Q: What does r²SCAN give for hexagonal Zr6CuBi2 (P-62m)?
A: The mean Zr Bader volume is 19.1 Å3, the mean Cu Bader volume is 22.0 Å3 and the mean Bi Bader volume is 32.6 Å3.

Task: estimate the PET-OMAD-S (machine-learned potential) result for the neutral tin self-interstitial in orthorhombic La5Ir2Sn (Fmmm) (32-atom cell, from the pure elements).
Answer: E_f 0.01 eV

Task: estimate the GGA-PBEsol result for layered perovskite K2SrTa2O7 (remark: without LO-TO splitting).
Answer: top zone-centre optical mode 794 cm^-1

Q: What does r²SCAN give for LaV3O9 (P21/m)?
A: The mean force-constant self-term for La is 145 N/m, the mean force-constant self-term for V is 710 N/m and the mean force-constant self-term for O is 255 N/m.